Computed values

We ran HSE06 + spin-orbit coupling on holes in the valence band of MgAl2Si6O16 (P1) (remark: The holes are so heavy that they may hop rather than move in bands, which the calculation assumes) and found that its S (300 K, doping 1e+18 cm⁻³) is 704 uV/K, its S (300 K, doping 1e+19 cm⁻³) is 506 uV/K, its S (300 K, doping 1e+20 cm⁻³) is 308 uV/K and its S (300 K, doping 1e+21 cm⁻³) is 114 uV/K.
We ran HSE06 + spin-orbit coupling on holes in the valence band of CaGe(BO3)2 (R-3) and found that its S (300 K, doping 1e+18 cm⁻³) is 794 uV/K, its S (300 K, doping 1e+19 cm⁻³) is 596 uV/K, its S (300 K, doping 1e+20 cm⁻³) is 398 uV/K and its S (300 K, doping 1e+21 cm⁻³) is 205 uV/K.